Calculated properties

With r²SCAN, we obtain for TiFeAl5 in P4/mmm an optical reflectivity R at 450 nm of 45 %, an optical reflectivity R at 550 nm of 46 %, an optical reflectivity R at 633 nm of 52 % and an optical reflectivity R at 650 nm of 53 %.